Simulation summary

Task: estimate the HSE06 with spin–orbit coupling result for LaY$_2$In$_3$Te$_6$ (space group C2/m).
Answer: Seebeck coefficient S of the undoped material at 300 K 203 μV K⁻¹, Seebeck coefficient S of the undoped material at 600 K 99 μV K⁻¹ and Seebeck coefficient S of the undoped material at 900 K 70 μV K⁻¹

Q: What does HSE06 with spin–orbit coupling give for SrAlGeF (space group P4/nmm)?
A: The Seebeck coefficient S$_a$ of the undoped material at 300 K is 35 μV K⁻¹, the Seebeck coefficient S$_a$ of the undoped material at 600 K is 50 μV K⁻¹ and the Seebeck coefficient S$_a$ of the undoped material at 900 K is 51 μV K⁻¹.

Task: estimate the HSE06 with spin–orbit coupling result for AuBa$_{2}$N (space group R$\bar{3}$m, no. 166).
Answer: Seebeck coefficient S$_a$ of the undoped material at 600 K -388 μV K⁻¹, Seebeck coefficient S$_a$ of the undoped material at 900 K -296 μV K⁻¹, Seebeck tensor component S$_{cc}$ at 600 K without doping -129 μV K⁻¹ and Seebeck tensor component S$_{cc}$ at 900 K without doping -105 μV K⁻¹

Q: What does HSE06 with spin–orbit coupling give for AgBi$_2$InS$_5$ (space group Cmc2$_1$)?
A: The Seebeck coefficient S of the undoped material at 900 K is -241 μV K⁻¹.

Task: estimate the r²SCAN with spin–orbit coupling result for ordered Hf$_{0.5}$Ti$_{0.5}$Se$_2$ (space group P2/m) (remark: The undoped crystal's own electrons and holes change the coefficient by 10 μV/K or more up to 10¹⁹ per cm³ at 300 K, up to 10²⁰ at 600 K and up to 10²⁰ at 900 K, and the second set's often at heavier doping and lower temperature too. Those values hang on the overlap, and on giving electrons and holes the same relaxation time. r2SCAN can close a real gap. HSE06 gives these bands a gap of 0.27 eV).
Answer: thermoelectric power of the undoped crystal along its least conducting principal axis at 300 K 4 μV K⁻¹, thermoelectric power of the undoped crystal along its least conducting principal axis at 600 K 109 μV K⁻¹ and thermoelectric power of the undoped crystal along its least conducting principal axis at 900 K 140 μV K⁻¹

Q: What does r²SCAN with spin–orbit coupling give for CaCu$_2$S$_2$ (space group P$\bar{3}$m1)?
A: The Seebeck coefficient S$_a$ of the undoped material at 900 K is -495 μV K⁻¹ and the Seebeck tensor component S$_{cc}$ at 900 K without doping is -643 μV K⁻¹.

Q: What does r²SCAN with spin–orbit coupling give for BaSn2O3 (space group C2/c)?
A: The Seebeck coefficient S of the undoped material at 900 K is -68 μV K⁻¹.

Task: estimate the HSE06 hybrid DFT result for SmAlGe (space group I4$_1$md).
Answer: Seebeck coefficient S of the undoped material at 300 K -1 μV K⁻¹, Seebeck coefficient S of the undoped material at 600 K 7 μV K⁻¹ and Seebeck coefficient S of the undoped material at 900 K 9 μV K⁻¹

Task: estimate the r²SCAN with spin–orbit coupling result for scandium(III) telluride (space group Fddd) (remark: The undoped crystal's own electrons and holes change the coefficient by 10 μV/K or more up to 10¹⁹ per cm³ at 300 K, up to 10²⁰ at 600 K and up to 10²⁰ at 900 K, and the second set's often at heavier doping and lower temperature too. Those values, of which some even have their sign reversed, hang on the overlap, and on giving electrons and holes the same relaxation time. r2SCAN can close a real gap. HSE06 gives these bands a gap of 0.26 eV).
Answer: Seebeck tensor component S$_{cc}$ at 300 K without doping -13 μV K⁻¹, Seebeck tensor component S$_{cc}$ at 600 K without doping -8 μV K⁻¹ and Seebeck tensor component S$_{cc}$ at 900 K without doping -5 μV K⁻¹

Q: What does r²SCAN with spin–orbit coupling give for Ba4VN4 (space group P-1) (remark: The undoped crystal's own electrons and holes change the coefficient by 10 μV/K or more up to 10¹⁹ per cm³ at 300 K, up to 10²⁰ at 600 K and up to 10²⁰ at 900 K, and the second set's often at heavier doping and lower temperature too. Those values, of which some even have their sign reversed, hang on the gap, and on giving electrons and holes the same relaxation time. r2SCAN usually makes a gap too narrow. HSE06 gives these bands a gap of 0.36 eV)?
A: The intrinsic Seebeck coefficient along the direction of highest electrical conductivity at 300 K is 57 μV K⁻¹, the intrinsic Seebeck coefficient along the direction of highest electrical conductivity at 600 K is 69 μV K⁻¹, the intrinsic Seebeck coefficient along the direction of highest electrical conductivity at 900 K is 57 μV K⁻¹, the thermoelectric power of the undoped crystal along its second-best conducting axis at 300 K is -196 μV K⁻¹, the thermoelectric power of the undoped crystal along its second-best conducting axis at 600 K is -125 μV K⁻¹ and the thermoelectric power of the undoped crystal along its second-best conducting axis at 900 K is -81 μV K⁻¹.

Task: estimate the r²SCAN with spin–orbit coupling result for TlAgS (space group Pnma) (remark: The undoped crystal's own electrons and holes change the coefficient by 10 μV/K or more up to 10¹⁸ per cm³ at 600 K and up to 10¹⁹ at 900 K, and the second set's often at heavier doping and lower temperature too. Those values, of which some even have their sign reversed, hang on the gap, and on giving electrons and holes the same relaxation time. r2SCAN usually makes a gap too narrow. HSE06 gives these bands a gap of 0.98 eV).
Answer: Seebeck coefficient S$_a$ of the undoped material at 300 K -692 μV K⁻¹, Seebeck coefficient S$_a$ of the undoped material at 600 K -463 μV K⁻¹, Seebeck coefficient S$_a$ of the undoped material at 900 K -393 μV K⁻¹, thermopower S (undoped, b direction, 300 K) -439 μV K⁻¹, thermopower S (undoped, b direction, 600 K) -185 μV K⁻¹ and thermopower S (undoped, b direction, 900 K) -94 μV K⁻¹

Q: What does HSE06 with spin–orbit coupling give for SrMg$_5$Sb$_4$ (space group P$\bar{3}$m1)?
A: The Seebeck coefficient S of the undoped material at 600 K is -155 μV K⁻¹ and the Seebeck coefficient S of the undoped material at 900 K is -164 μV K⁻¹.

Task: estimate the r²SCAN with spin–orbit coupling result for CaHfS3 (space group Pnma).
Answer: Seebeck coefficient S$_a$ of the undoped material at 900 K -556 μV K⁻¹, thermopower S (undoped, b direction, 900 K) 116 μV K⁻¹ and Seebeck tensor component S$_{cc}$ at 900 K without doping -275 μV K⁻¹

Q: What does r²SCAN with spin–orbit coupling give for BaNb$_2$O$_4$ (space group Pbcm) (remark: The undoped crystal's own electrons and holes change the coefficient by 10 μV/K or more up to 10¹⁸ per cm³ at 900 K, and the second set's often at heavier doping and lower temperature too. Those values hang on the gap, and on giving electrons and holes the same relaxation time. r2SCAN usually makes a gap too narrow)?
A: The Seebeck coefficient S$_a$ of the undoped material at 600 K is 243 μV K⁻¹, the Seebeck coefficient S$_a$ of the undoped material at 900 K is 136 μV K⁻¹, the thermopower S (undoped, b direction, 600 K) is 444 μV K⁻¹, the thermopower S (undoped, b direction, 900 K) is 272 μV K⁻¹, the Seebeck tensor component S$_{cc}$ at 600 K without doping is 269 μV K⁻¹ and the Seebeck tensor component S$_{cc}$ at 900 K without doping is 158 μV K⁻¹.

Task: estimate the HSE06 with spin–orbit coupling result for Ba$_3$Mg$_2$Sb$_4$ (space group C2/m).
Answer: Seebeck coefficient S of the undoped material at 300 K -18 μV K⁻¹, Seebeck coefficient S of the undoped material at 600 K -18 μV K⁻¹ and Seebeck coefficient S of the undoped material at 900 K -24 μV K⁻¹

Task: estimate the HSE06 with spin–orbit coupling result for BiSbTe3 (space group P2/m).
Answer: Seebeck coefficient S of the undoped material at 300 K 77 μV K⁻¹ and Seebeck coefficient S of the undoped material at 600 K 39 μV K⁻¹

Q: What does r²SCAN with spin–orbit coupling give for RhSi (space group P21/c) (remark: The undoped crystal's own electrons and holes change the coefficient by 10 μV/K or more up to 10²⁰ per cm³ at 300 K, up to 10²¹ at 600 K and up to 10²¹ at 900 K, and the second set's often at heavier doping and lower temperature too. Those values, of which some even have their sign reversed, hang on the overlap, and on giving electrons and holes the same relaxation time. HSE06 gives these bands no gap)?
A: The thermoelectric power of the undoped crystal along its least conducting principal axis at 300 K is 20 μV K⁻¹, the thermoelectric power of the undoped crystal along its least conducting principal axis at 600 K is 17 μV K⁻¹ and the thermoelectric power of the undoped crystal along its least conducting principal axis at 900 K is -37 μV K⁻¹.

Q: What does r²SCAN with spin–orbit coupling give for potassium tetraselenoantimonate (space group R3c)?
A: The Seebeck coefficient S$_a$ of the undoped material at 900 K is -295 μV K⁻¹ and the Seebeck tensor component S$_{cc}$ at 900 K without doping is -217 μV K⁻¹.

Task: estimate the HSE06 with spin–orbit coupling result for InTeS (space group P2$_1$/c).
Answer: intrinsic Seebeck coefficient along the direction of highest electrical conductivity at 300 K 690 μV K⁻¹, intrinsic Seebeck coefficient along the direction of highest electrical conductivity at 600 K 422 μV K⁻¹, intrinsic Seebeck coefficient along the direction of highest electrical conductivity at 900 K 315 μV K⁻¹, thermoelectric power of the undoped crystal along its second-best conducting axis at 300 K -415 μV K⁻¹, thermoelectric power of the undoped crystal along its second-best conducting axis at 600 K -176 μV K⁻¹ and thermoelectric power of the undoped crystal along its second-best conducting axis at 900 K -119 μV K⁻¹

Task: estimate the r²SCAN with spin–orbit coupling result for wurtzite InP (space group P63mc).
Answer: Seebeck coefficient S$_a$ of the undoped material at 600 K -714 μV K⁻¹, Seebeck coefficient S$_a$ of the undoped material at 900 K -462 μV K⁻¹, Seebeck tensor component S$_{cc}$ at 600 K without doping -818 μV K⁻¹ and Seebeck tensor component S$_{cc}$ at 900 K without doping -523 μV K⁻¹

Q: What does HSE06 with spin–orbit coupling give for YCuPb (space group P6$_3$mc)?
A: The Seebeck coefficient S$_a$ of the undoped material at 300 K is -15 μV K⁻¹, the Seebeck coefficient S$_a$ of the undoped material at 600 K is -27 μV K⁻¹, the Seebeck coefficient S$_a$ of the undoped material at 900 K is -34 μV K⁻¹, the Seebeck tensor component S$_{cc}$ at 300 K without doping is -15 μV K⁻¹, the Seebeck tensor component S$_{cc}$ at 600 K without doping is -27 μV K⁻¹ and the Seebeck tensor component S$_{cc}$ at 900 K without doping is -32 μV K⁻¹.

Q: What does r²SCAN with spin–orbit coupling give for Zr2NiRuSb2 (space group I-42d) (remark: The undoped crystal's own electrons and holes change the coefficient by 10 μV/K or more up to 10¹⁸ per cm³ at 600 K and up to 10¹⁹ at 900 K, and the second set's often at heavier doping and lower temperature too. Those values, of which some even have their sign reversed, hang on the gap, and on giving electrons and holes the same relaxation time. HSE06 gives these bands a gap of 0.83 eV)?
A: The Seebeck coefficient S of the undoped material at 600 K is -78 μV K⁻¹ and the Seebeck coefficient S of the undoped material at 900 K is -102 μV K⁻¹.

Task: estimate the HSE06 with spin–orbit coupling result for BiInTe$_3$ (space group P2$_1$/m).
Answer: intrinsic Seebeck coefficient along the direction of highest electrical conductivity at 300 K -482 μV K⁻¹, intrinsic Seebeck coefficient along the direction of highest electrical conductivity at 600 K -308 μV K⁻¹, intrinsic Seebeck coefficient along the direction of highest electrical conductivity at 900 K -212 μV K⁻¹, thermoelectric power of the undoped crystal along its second-best conducting axis at 300 K 260 μV K⁻¹, thermoelectric power of the undoped crystal along its second-best conducting axis at 600 K 145 μV K⁻¹ and thermoelectric power of the undoped crystal along its second-best conducting axis at 900 K 95 μV K⁻¹

Task: estimate the r²SCAN with spin–orbit coupling result for Ag$_2$Ga$_2$Te$_3$Se (space group C2) (remark: The undoped crystal's own electrons and holes change the coefficient by 10 μV/K or more up to 10¹⁸ per cm³ at 900 K, and the second set's often at heavier doping and lower temperature too. Those values hang on the gap, and on giving electrons and holes the same relaxation time. r2SCAN usually makes a gap too narrow. HSE06 gives these bands a gap of 1.11 eV).
Answer: intrinsic Seebeck coefficient along the direction of highest electrical conductivity at 600 K -364 μV K⁻¹, intrinsic Seebeck coefficient along the direction of highest electrical conductivity at 900 K -271 μV K⁻¹, thermoelectric power of the undoped crystal along its second-best conducting axis at 600 K -391 μV K⁻¹, thermoelectric power of the undoped crystal along its second-best conducting axis at 900 K -252 μV K⁻¹, thermoelectric power of the undoped crystal along its least conducting principal axis at 600 K -402 μV K⁻¹ and thermoelectric power of the undoped crystal along its least conducting principal axis at 900 K -269 μV K⁻¹

Q: What does r²SCAN with spin–orbit coupling give for beta-hafnium nitride iodide (remark: The undoped crystal's own electrons and holes change the coefficient by 10 μV/K or more up to 10¹⁸ per cm³ at 900 K, and the second set's often at heavier doping and lower temperature too. Those values hang on the gap, and on giving electrons and holes the same relaxation time. r2SCAN usually makes a gap too narrow. HSE06 gives these bands a gap of 1.32 eV)?
A: The Seebeck coefficient S$_a$ of the undoped material at 600 K is 129 μV K⁻¹, the Seebeck coefficient S$_a$ of the undoped material at 900 K is 67 μV K⁻¹, the Seebeck tensor component S$_{cc}$ at 600 K without doping is 525 μV K⁻¹ and the Seebeck tensor component S$_{cc}$ at 900 K without doping is 343 μV K⁻¹.

Q: What does r²SCAN with spin–orbit coupling give for barium disulfide (space group C2/c)?
A: The intrinsic Seebeck coefficient along the direction of highest electrical conductivity at 900 K is -942 μV K⁻¹, the thermoelectric power of the undoped crystal along its second-best conducting axis at 900 K is -752 μV K⁻¹ and the thermoelectric power of the undoped crystal along its least conducting principal axis at 900 K is 471 μV K⁻¹.

Task: estimate the r²SCAN with spin–orbit coupling result for tungsten ditelluride (space group R3m) (remark: The undoped crystal's own electrons and holes change the coefficient by 10 μV/K or more up to 10¹⁹ per cm³ at 900 K, and the second set's often at heavier doping and lower temperature too. Those values hang on the gap, and on giving electrons and holes the same relaxation time. r2SCAN usually makes a gap too narrow. HSE06 gives these bands a gap of 0.96 eV).
Answer: Seebeck coefficient S$_a$ of the undoped material at 600 K -21 μV K⁻¹, Seebeck coefficient S$_a$ of the undoped material at 900 K -60 μV K⁻¹, Seebeck tensor component S$_{cc}$ at 600 K without doping -724 μV K⁻¹ and Seebeck tensor component S$_{cc}$ at 900 K without doping -462 μV K⁻¹

Q: What does HSE06 with spin–orbit coupling give for ordered GeSe$_{0.75}$S$_{0.25}$ (space group Pmn2$_1$)?
A: The Seebeck coefficient S$_a$ of the undoped material at 600 K is 374 μV K⁻¹, the Seebeck coefficient S$_a$ of the undoped material at 900 K is 255 μV K⁻¹, the thermopower S (undoped, b direction, 600 K) is 224 μV K⁻¹, the thermopower S (undoped, b direction, 900 K) is 40 μV K⁻¹, the Seebeck tensor component S$_{cc}$ at 600 K without doping is -770 μV K⁻¹ and the Seebeck tensor component S$_{cc}$ at 900 K without doping is -473 μV K⁻¹.

Task: estimate the HSE06 with spin–orbit coupling result for Ca$_3$GeN$_3$ (space group R$\bar{3}$).
Answer: Seebeck coefficient S$_a$ of the undoped material at 900 K -487 μV K⁻¹ and Seebeck tensor component S$_{cc}$ at 900 K without doping 148 μV K⁻¹

Task: estimate the HSE06 with spin–orbit coupling result for ordered ZnTe$_{0.5}$Se$_{0.5}$ (space group P$\bar{4}$m2).
Answer: Seebeck coefficient S$_a$ of the undoped material at 900 K -534 μV K⁻¹ and Seebeck tensor component S$_{cc}$ at 900 K without doping -647 μV K⁻¹

Q: What does r²SCAN with spin–orbit coupling give for BTe (space group R$\bar{3}$m)?
A: The Seebeck coefficient S$_a$ of the undoped material at 900 K is -322 μV K⁻¹ and the Seebeck tensor component S$_{cc}$ at 900 K without doping is 541 μV K⁻¹.

Task: estimate the r²SCAN with spin–orbit coupling result for copper(I) hexafluoroantimonate (space group Fm$\bar{3}$m) (remark: The undoped crystal's own electrons and holes change the coefficient by 10 μV/K or more up to 10²¹ per cm³ at 300 K, up to 10²¹ at 600 K and up to 10²¹ at 900 K, and the second set's often at heavier doping and lower temperature too. Those values, of which some even have their sign reversed, hang on the overlap, and on giving electrons and holes the same relaxation time. r2SCAN can close a real gap. HSE06 gives these bands a gap of 0.42 eV).
Answer: Seebeck coefficient S of the undoped material at 300 K -15 μV K⁻¹, Seebeck coefficient S of the undoped material at 600 K -29 μV K⁻¹ and Seebeck coefficient S of the undoped material at 900 K -41 μV K⁻¹